Calculated properties

We ran r²SCAN on Sr-åkermanite (Sr$_2$MgSi$_2$O$_7$) and found that its mean Bader charge on strontium atoms is 1.67 e, its mean Bader charge on magnesium atoms is 1.75 e, its mean Bader charge on silicon atoms is 3.30 e and its mean Bader charge on oxygen atoms is -1.67 e.

We ran r²SCAN on CsAg$_2$Ca$_2$F$_7$ in I4/mmm and found that its mean Bader charge on cesium atoms is 0.91 e, its mean Bader charge on silver atoms is 0.75 e, its mean Bader charge on calcium atoms is 1.68 e and its mean Bader charge on fluorine atoms is -0.82 e.

When YAl$_2$Sn$_2$ in Cmcm is calculated with r²SCAN, the mean Bader charge on yttrium atoms is 1.50 e, the mean Bader charge on aluminum atoms is 0.04 e and the mean Bader charge on tin atoms is -0.79 e.

When CaPtZn$_2$Ge in Imm2 is calculated with r²SCAN, the mean Bader charge on calcium atoms is 1.43 e, the mean Bader charge on platinum atoms is -1.15 e, the mean Bader charge on zinc atoms is 0.05 e and the mean Bader charge on germanium atoms is -0.39 e.

When RbCeVO$_5$ in C2/c is calculated with r²SCAN, the mean Bader charge on rubidium atoms is 0.87 e, the mean Bader charge on cerium atoms is 2.43 e, the mean Bader charge on vanadium atoms is 2.27 e and the mean Bader charge on oxygen atoms is -1.11 e.

We ran r2SCAN+rVV10 on SbAs$_2$Se$_6$ in C2/c and found that its mean Bader charge on antimony atoms is 1.03 e, its mean Bader charge on arsenic atoms is 0.57 e and its mean Bader charge on selenium atoms is -0.36 e.

We ran r²SCAN on Ca$_4$Rh$_7$Bi$_6$ in Im$\bar{3}$m and found that its mean Bader charge on calcium atoms is 1.38 e, its mean Bader charge on rhodium atoms is -0.68 e and its mean Bader charge on bismuth atoms is -0.13 e.

We ran r²SCAN on CrMnRhSi in F$\bar{4}$3m and found that its mean Bader charge on chromium atoms is 0.54 e, its mean Bader charge on manganese atoms is 0.61 e, its mean Bader charge on rhodium atoms is -1.08 e and its mean Bader charge on silicon atoms is -0.07 e.

When Sr$_2$Pd$_3$Bi in R$\bar{3}$m is calculated with r²SCAN, the mean Bader charge on strontium atoms is 1.33 e, the mean Bader charge on palladium atoms is -0.76 e and the mean Bader charge on bismuth atoms is -0.39 e.

We ran r²SCAN on CaRh$_4$Ga$_6$ in P$\bar{6}$m2 and found that its mean Bader charge on calcium atoms is 1.41 e, its mean Bader charge on rhodium atoms is -0.95 e and its mean Bader charge on gallium atoms is 0.40 e.

When HfIrPdAl in F$\bar{4}$3m is calculated with r²SCAN, the mean Bader charge on hafnium atoms is 1.81 e, the mean Bader charge on iridium atoms is -2.41 e, the mean Bader charge on palladium atoms is -1.11 e and the mean Bader charge on aluminum atoms is 1.71 e.

When Ir$_2$MnAl in P4/mmm is calculated with r²SCAN, the mean Bader charge on iridium atoms is -1.60 e, the mean Bader charge on manganese atoms is 0.96 e and the mean Bader charge on aluminum atoms is 2.23 e.

We ran r2SCAN+U on ZnFe(PO$_4$)$_2$ in P2$_1$/m and found that its mean Bader charge on zinc atoms is 1.52 e, its mean Bader charge on iron atoms is 2.04 e, its mean Bader charge on phosphorus atoms is 3.87 e and its mean Bader charge on oxygen atoms is -1.41 e.

When HfNF in Pmmn is calculated with r2SCAN+rVV10, the mean Bader charge on hafnium atoms is 2.56 e, the mean Bader charge on nitrogen atoms is -1.75 e and the mean Bader charge on fluorine atoms is -0.81 e.

We ran r2SCAN+U on Mo$_2$O$_2$(PO$_4$)(P$_2$O$_7$) in P$\bar{1}$ and found that its mean Bader charge on molybdenum atoms is 2.83 e, its mean Bader charge on phosphorus atoms is 3.89 e and its mean Bader charge on oxygen atoms is -1.33 e.

We ran r²SCAN on LaCu$_2$SiP in I4mm and found that its mean Bader charge on lanthanum atoms is 1.54 e, its mean Bader charge on copper atoms is -0.09 e, its mean Bader charge on silicon atoms is -0.08 e and its mean Bader charge on phosphorus atoms is -1.28 e.